Simulation summary

With r²SCAN, we obtain for O7 Re1 Y3 (C222₁) a phonon entropy Sph(50 K) of 14 J/(mol K), a phonon entropy Sph(100 K) of 55 J/(mol K), a phonon entropy Sph(200 K) of 146 J/(mol K), a phonon entropy Sph(298 K) of 224 J/(mol K), a phonon entropy Sph(600 K) of 392 J/(mol K) and a phonon entropy Sph(1000 K) of 526 J/(mol K).
With PBEsol+DMFT, we obtain for Al5 Cr2 V2 (Immm) (+1% biaxial strain parallel to (001)) an electronic specific heat coefficient Cel/T of 54.549 mJ/(mol K²).
Calculations on Ag6 F5 Se1 (C2/m) with r²SCAN yield a hull distance of 24 meV atom⁻¹, a cohesive energy per atom of 3.01 eV atom⁻¹, a Fermi-level density of states of 0.52 per eV per atom, a Sommerfeld parameter γ from the bare DOS at EF of 14.6 mJ/(mol K²) and a ρ of 7.41 g/cm^3.
With PBEsol+DMFT, we obtain for In1 V3 (Cmcm) an electronic specific heat coefficient Cel/T of 10.844 mJ/(mol K²).
Calculations on Ba4 Bi1 O1 Sb1 (I4mm) with r2SCAN+rVV10 yield a Cv (T = 50 K) of 102.9 J/(mol K), a Cv (T = 100 K) of 143.5 J/(mol K), a Cv (T = 200 K) of 164.5 J/(mol K), a Cv (T = 298 K) of 169.4 J/(mol K), a Cv (T = 600 K) of 173.6 J/(mol K) and a Cv (T = 1000 K) of 174.3 J/(mol K).
Calculations on Ge5 Yb3 (P6̄2m) with r²SCAN yield a hull distance of 0.0 meV atom⁻¹, a cohesive energy per atom of 3.84 eV atom⁻¹, a Fermi-level density of states of 0.68 per eV per atom, a Sommerfeld parameter γ from the bare DOS at EF of 12.80 mJ/(mol K²), a ρ of 8.56 g/cm^3 and a formation energy E_f calculated with spin–orbit coupling (SOC) of -0.674 eV atom⁻¹. As measured, Ge5 Yb3 (P-62m) has a density of 8.77 g/cm³ (Th3Pd5 type, X-ray diffraction).
Calculations on Ba2 Mg12 Pt7 (P6̄) with r²SCAN yield a hull distance of 2 meV atom⁻¹, a cohesive energy per atom of 3.81 eV atom⁻¹, a Fermi-level density of states of 0.32 per eV per atom, a Sommerfeld parameter γ from the bare DOS at EF of 15.8 mJ/(mol K²), a ρ of 7.42 g/cm^3 and a formation energy E_f calculated with spin–orbit coupling (SOC) of -0.707 eV atom⁻¹.
With r²SCAN, we obtain for Re1 Sc3 Te2 Y3 (P6̄2m) a hull distance of 0.0 meV atom⁻¹, a cohesive energy per atom of 4.85 eV atom⁻¹, a Fermi-level density of states of 0.66 per eV per atom, a Sommerfeld parameter γ from the bare DOS at EF of 14.13 mJ/(mol K²), a ρ of 6.25 g/cm^3 and a formation energy E_f calculated with spin–orbit coupling (SOC) of -0.782 eV atom⁻¹.
Calculations on Cd1 Mg1 Te2 (Amm2) with r2SCAN+rVV10 yield a Cv (T = 50 K) of 46.0 J/(mol K), a Cv (T = 100 K) of 73.6 J/(mol K), a Cv (T = 200 K) of 91.2 J/(mol K), a Cv (T = 298 K) of 95.6 J/(mol K), a Cv (T = 600 K) of 98.8 J/(mol K) and a Cv (T = 1000 K) of 99.2 J/(mol K).
With r²SCAN, we obtain for B4 K1 Li3 O8 (R3̄) a Cv (T = 50 K) of 24 J/(mol K), a Cv (T = 100 K) of 75 J/(mol K), a Cv (T = 200 K) of 166 J/(mol K), a Cv (T = 298 K) of 232 J/(mol K), a Cv (T = 600 K) of 330 J/(mol K) and a Cv (T = 1000 K) of 370 J/(mol K).
With r²SCAN, we obtain for B4 Ir4 Nd1 (P4₂/n) (remark: 4f levels left out) a hull distance of 0.0 meV atom⁻¹, a Fermi-level density of states of 0.26 per eV per atom, a Sommerfeld parameter γ from the bare DOS at EF of 5.40 mJ/(mol K²), a ρ of 13.63 g/cm^3 and a formation energy E_f calculated with spin–orbit coupling (SOC) of -0.612 eV atom⁻¹.
With r2SCAN, harmonic, at constant volume, we obtain for Nb1 O6 Sc1 Sr2 (P2₁/c) a harmonic heat capacity CV at 298 K (r2SCAN) of 201 J/(mol K).
Calculations on Sc2Hf3GaSb3 (P63/mcm) (element: Sb) with r2SCAN+rVV10, harmonic, at constant volume yield a harmonic heat capacity CV at 298 K (r2SCAN) of 213.3 J/(mol K).
Calculations on Au3 Pd1 Zn1 (P1̄) with r²SCAN yield a hull distance of 54 meV atom⁻¹, a cohesive energy per atom of 3.36 eV atom⁻¹, a Fermi-level density of states of 0.30 per eV per atom, a Sommerfeld parameter γ from the bare DOS at EF of 3.55 mJ/(mol K²), a ρ of 15.58 g/cm^3 and a formation energy E_f calculated with spin–orbit coupling (SOC) of -0.203 eV atom⁻¹.
Calculations on W4Ru3Co (Fmmm) with PBEsol+DMFT yield an electronic specific heat coefficient Cel/T of 20.464 mJ/(mol K²).
With r²SCAN, we obtain for B1 ScP a mean coefficient of linear thermal expansion at T = 300 K of 9.488 10⁻⁶/K, a mean Gruneisen parameter ⟨γ⟩ (300 K) of 1.496, a molar heat capacity at constant pressure and 300 K of 44.84 J/(mol K) and an entropy at 298.15 K of 46.28 J/(mol K).
Calculations on glassy Al₀.₂₉Ta₀.₂₇Hf₀.₂₅Si₀.₁₉Ox with r2SCAN+rVV10 (remark: a learned potential made the glass) yield a vibrational entropy at 300 K of 2.10 k_B per atom and an energy of zero-point motion of 81.7 meV atom⁻¹.
With r²SCAN, we obtain for Co1 Ti2 W1 (P4/mmm) a hull distance of 79 meV atom⁻¹, a cohesive energy per atom of 5.67 eV atom⁻¹, a Fermi-level density of states of 0.67 per eV per atom, a Sommerfeld parameter γ from the bare DOS at EF of 6.32 mJ/(mol K²), a ρ of 9.60 g/cm^3 and a formation energy E_f calculated with spin–orbit coupling (SOC) of -0.147 eV atom⁻¹.
With PBEsol+DMFT, we obtain for PtPd2In (P4/mmm) an electronic specific heat coefficient Cel/T of 5.556 mJ/(mol K²).
With PBEsol+DMFT, we obtain for Ge1 Ir3 Ni3 Si5 (Pmm2) an electronic specific heat coefficient Cel/T of 8.94 mJ/(mol K²).
With PBEsol+DMFT, we obtain for Co1 Zn3 (I4/mmm) (in the CoPt₃ lattice) an electronic specific heat coefficient Cel/T of 11.364 mJ/(mol K²).
With r²SCAN, we obtain for Ge1 Ni1 Tm1 (Pnma) a hull distance of 0.0 meV atom⁻¹, a Fermi-level density of states of 0.49 per eV per atom, a Sommerfeld parameter γ from the bare DOS at EF of 3.48 mJ/(mol K²) and a ρ of 9.85 g/cm^3.
With r2SCAN+rVV10, we obtain for amorphous Al82Hf18 oxynitride with 48% N (remark: a learned potential made the glass) a vibrational entropy at 300 K of 1.71 k_B per atom and an energy of zero-point motion of 87.8 meV atom⁻¹.
Calculations on BaY2Ag3 (P4/mmm) with r²SCAN yield a hull distance of 37 meV atom⁻¹, a cohesive energy per atom of 3.42 eV atom⁻¹, a Fermi-level density of states of 0.72 per eV per atom, a Sommerfeld parameter γ from the bare DOS at EF of 10.20 mJ/(mol K²) and a ρ of 6.64 g/cm^3.
Calculations on Ga3 Mn1 Pd12 (P4/mmm) with r²SCAN yield a hull distance of 45 meV atom⁻¹, a cohesive energy per atom of 4.24 eV atom⁻¹, a Fermi-level density of states of 0.76 per eV per atom, a Sommerfeld parameter γ from the bare DOS at EF of 28.8 mJ/(mol K²) and a ρ of 10.89 g/cm^3.
With PBEsol+DMFT, we obtain for Al1 Ru1 Sc2 (Fm3̄m) an electronic specific heat coefficient Cel/T of 5.596 mJ/(mol K²).
Calculations on Ca3Cr2O7 (Cmc21) with r2SCAN+U yield a phonon entropy Sph(50 K) of 8 J/(mol K), a phonon entropy Sph(100 K) of 46 J/(mol K), a phonon entropy Sph(200 K) of 140 J/(mol K), a phonon entropy Sph(298 K) of 223 J/(mol K), a phonon entropy Sph(600 K) of 406 J/(mol K) and a phonon entropy Sph(1000 K) of 552 J/(mol K).
Calculations on Mn3PdAl4 (Pmmm) with r²SCAN yield a hull distance of 38 meV atom⁻¹, a cohesive energy per atom of 3.96 eV atom⁻¹, a Fermi-level density of states of 0.44 per eV per atom, a Sommerfeld parameter γ from the bare DOS at EF of 8.40 mJ/(mol K²) and a ρ of 5.64 g/cm^3.
With r²SCAN, we obtain for the compound Ag₃In a volume change on formation from the elements of -6.12 %, an enthalpy of formation from the elements of -15.88 kJ/mol and an E_hull (compound itself excluded from the hull) of 1.72 kJ/mol.
Calculations on Sc5 Y1 (P6̄2m) with r²SCAN yield a hull distance of 22 meV atom⁻¹, a cohesive energy per atom of 4.02 eV atom⁻¹, a Fermi-level density of states of 0.81 per eV per atom, a Sommerfeld parameter γ from the bare DOS at EF of 11.46 mJ/(mol K²) and a ρ of 3.30 g/cm^3.
With r²SCAN, we obtain for As3 Cs1 O12 Zr2 (R3̄c) a phonon entropy Sph(50 K) of 47 J/(mol K), a phonon entropy Sph(100 K) of 128 J/(mol K), a phonon entropy Sph(200 K) of 279 J/(mol K), a phonon entropy Sph(298 K) of 400 J/(mol K), a phonon entropy Sph(600 K) of 661 J/(mol K) and a phonon entropy Sph(1000 K) of 877 J/(mol K).
Calculations on Ag1 Pd2 Pt4 (C2/m) with r²SCAN yield a hull distance of 40 meV atom⁻¹, a cohesive energy per atom of 4.84 eV atom⁻¹, a Fermi-level density of states of 1.39 per eV per atom, a Sommerfeld parameter γ from the bare DOS at EF of 22.96 mJ/(mol K²), a ρ of 16.98 g/cm^3 and a formation energy E_f calculated with spin–orbit coupling (SOC) of -0.014 eV atom⁻¹.